Computed values

r2SCAN+U with spin–orbit coupling predicts that NiCa4O6 (R-3c, no. 167) (remark: The holes are so heavy that they may hop rather than move in bands, which the calculation assumes) has a number density of carriers of each sign without doping at 900 K of 1.9e+16 per cm³.
r²SCAN gives IrTl3Na3O8 (R-3m, no. 166) an EFG Vzz (Na) of 0.62 ×10²¹ V/m², an asymmetry parameter of the electric field gradient at Na of 0.50, an absolute value of the nuclear quadrupole coupling constant of sodium of 1.57 MHz, a max. NQR freq. (Na) of 0.817 MHz and an EFG Vzz (Tl) of 25.7 ×10²¹ V/m².
r2SCAN+rVV10 predicts that UHg3F6 (P-31m, no. 162) has a mean Bader atomic volume of mercury of 22.6 Å^3, a mean Bader atomic volume of uranium of 15.1 Å^3 and a mean Bader atomic volume of fluorine of 14.5 Å^3.
r2SCAN+rVV10 predicts that Bi4Rh2Ba3 (C2/m, no. 12) has a C11 of 63.3 GPa, a C12 of 41.5 GPa, a C13 of 26.9 GPa, a C22 of 92.8 GPa, a C23 of 29.1 GPa and a C33 of 75.4 GPa.
r2SCAN+U+rVV10 shifted to the HSE06 gap gives Mn3KCs2Cl9 (R3m, no. 160) a direct absorption onset at α = 1 μm⁻¹ of 5.30 eV, a calculated absorption edge offset above Eg of 0.00 eV, a direct absorption onset at α = 10 μm⁻¹ of 6.05 eV, a direct absorption coefficient at 589 nm of 0.00 per μm and an ideal solar conversion efficiency of a 0.5 micron thick PV cell without phonon-assisted absorption of 0.0 %.
r²SCAN gives AgYSb2 (P4/nmm, no. 129) a real permittivity ε′ at 633 nm of 5.4 and an optical dielectric constant (imaginary part, 633 nm) of 15.
r2SCAN+rVV10 gives PuErK2Te4 (P2/m, no. 10) an electron effective mass for density of states calculations of 14 mₑ, an effective DOS Nc (T = 300 K) of 1.3e+21 per cm³, a splitting between the lowest CB and the next like-spin CB of 0.00 eV, a hole mass of 0.72 mₑ, a hole DOS effective mass of 0.91 mₑ and an effective density of states for holes at T = 300 K of 2.2e+19 per cm³.
r²SCAN predicts that Zn2CuTl3F9 (C2/m, no. 12) has an energy above the convex hull of 13 meV atom⁻¹, a cohesive energy per atom of 3.59 eV/atom, a crystal density of 7.69 g/cm^3 and a formation energy per atom including spin-orbit coupling of -2.150 eV/atom.
r2SCAN+rVV10 gives Ga2BaSe4 (Cccm, no. 66) (remark: without LO-TO splitting) a highest optical phonon frequency at Γ of 291 cm⁻¹.
HSE gives RbCoS2O8 (C2/m, no. 12) a calculated E_gap of 2.5 eV.
RPBE gives stibiocolumbite (NbSbO4) an E_f of -2.0 eV/atom.
r²SCAN predicts that SnNb5B2 (I4/mcm, no. 140) has a C11 of 383 GPa, a C12 of 107 GPa, a C13 of 133 GPa, a C33 of 282 GPa, a C44 of 141 GPa and a C66 of 103 GPa.
r²SCAN gives Cr4GaZnS8 (F-43m, no. 216) a C11 of 131 GPa, a C12 of 63.7 GPa and a C44 of 51.6 GPa.
rSCAN gives PtPN (P213) an average electron effective mass of 0.50 mₑ.
r2SCAN+rVV10 gives SrTa2O6 (101) [Pnma] with a Tm2O2S (0001) [P-3m1] overlayer an ideal work of separation of 0.886 J m-2, a shortest distance across the interface of 2.19 Å and an interface dipole of 1.01 eV.
r²SCAN predicts that NiDyP (P63/mmc, no. 194) has an EFG Vzz (Ni) of 5.41 ×10²¹ V/m², an asymmetry parameter of the electric field gradient at Ni of 0.00, an absolute value of the nuclear quadrupole coupling constant of nickel of 21.2 MHz, a max. NQR freq. (Ni) of 10.6 MHz, an EFG Vzz (P) of -0.42 ×10²¹ V/m² and an asymmetry parameter of the electric field gradient at P of 0.00.
r2SCAN+rVV10 gives the Mössbauer hyperfine parameters of 119Sn in SnMgLi2Br6 (R3, no. 146) a Sn isomer shift relative to CaSnO3 or SnO2 of 4.26 mm/s, a QS(Sn) of -0.08 mm/s, an EFG Vzz (Sn) of 0.98 ×10²¹ V/m² and an asymmetry parameter of the electric field gradient at Sn of 0.00.
r2SCAN+rVV10 gives PuSbOSe2 (P4/nmm) an orbital-resolved DOS at EF for Pu 6d (eV⁻¹ per Pu atom) of 0.054, an orbital-resolved DOS at EF for Pu 5f (eV⁻¹ per Pu atom) of 1.86, an orbital-resolved DOS at EF for Sb 5s (eV⁻¹ per Sb atom) of 0.016, an orbital-resolved DOS at EF for Sb 5p (eV⁻¹ per Sb atom) of 0.64, an orbital-resolved DOS at EF for O 2p (eV⁻¹ per O atom) of 0.068 and an orbital-resolved DOS at EF for Se 4p (eV⁻¹ per Se atom) of 0.10.
r2SCAN+U gives Cr3Ca5O12Cl (P63, no. 173) an electron effective mass for density of states calculations of 9.2 mₑ, an effective DOS Nc (T = 300 K) of 7e+20 per cm³, a splitting between the lowest CB and the next like-spin CB of 0.00 eV, an energy separation to the opposite-spin conduction band minimum of 0.04 eV, a hole mass of 13 mₑ and a hole DOS effective mass of 8.8 mₑ.
r2SCAN+U shifted to the HSE06 gap predicts that Fe2Ge3O8 (C2/m, no. 12) has a refractive index n for 589 nm light polarised nearly normal to the b–c plane of 1.94, a refractive index n along [010] at λ = 589 nm of 1.96 and a n (λ = 589 nm, E at 5° to c) of 1.97.
r2SCAN with spin–orbit coupling gives holes in AgYTe2 (P-421m, no. 113) (remark: The undoped crystal's own electrons and holes change the coefficient by 10 μV/K or more up to 10¹⁸ per cm³ at 900 K, and the second set's often at heavier doping and lower temperature too. Those values hang on the gap, and on giving electrons and holes the same relaxation time. r2SCAN usually makes a gap too narrow. HSE06 gives these bands a gap of 1.38 eV) a (PF/τ)_max (300 K) of 6.1 ×10¹⁰ W/(m K² s), a (PF/τ)_max (600 K) of 23 ×10¹⁰ W/(m K² s) and a (PF/τ)_max (900 K) of 47 ×10¹⁰ W/(m K² s).
r2SCAN+U predicts that NiCu2F6 (C2/c, no. 15) has an absolute value of the nuclear quadrupole coupling constant of nickel of 4.48 MHz and a max. NQR freq. (Ni) of 2.31 MHz.
GGA-PBEsol gives β-Sn (I41/amd, no. 141) (-1.2% biaxial strain in the (100) plane) an electronic density of states near the Fermi level (within about 0.2 eV) of 0.461 states/eV per atom, an average electron speed at the Fermi level of 13.00 10⁵ m/s, a free-carrier plasma energy averaged over all directions of 9.314 eV, a ρ0λ averaged over transport directions of 8.026 10⁻¹⁶ Ω m², an elastic strain energy of 0.572 meV atom⁻¹ and an average in-plane stress (tensile positive) of -0.779 GPa.
r²SCAN gives 2H-CuYO2 (P63/mmc, no. 194) (at 2.5 GPa) (remark: without LO-TO splitting) a highest optical phonon frequency at Γ of 754 cm⁻¹.